DFT results

YBr2F (P63/mmc, no. 194) / r2SCAN+rVV10 / monolayer strain on release from the crystal 0.0 % / interlayer distance in the bulk crystal 7.00 angstrom / minimum interlayer atom–atom distance 3.89 angstrom
LaFeP (P4/nmm) / r2SCAN+rVV10 / monolayer strain on release from the crystal -0.3 % / interlayer distance in the bulk crystal 8.37 angstrom / minimum interlayer atom–atom distance 4.42 angstrom